Simulation summary

PBEsol gives Pt3ZrO [Pm-3m] a unit cell volume (5 atoms) of 77.27 Å³.

PBEsol gives NiCrYBaO₅ [P4mm, tetragonal] a unit cell volume (9 atoms) of 109.4 Å³.

r2SCAN+rVV10 predicts that GaNaSb₂ [P2₁/c, monoclinic] has a unit cell volume of 484.6 Å³ and a number of atoms in the cell of 16.

PBE predicts that RhRe [P4/mmm, tetragonal] has a unit cell volume (2 atoms) of 28.74 Å³ and a volume per atom of 14.37 Å³.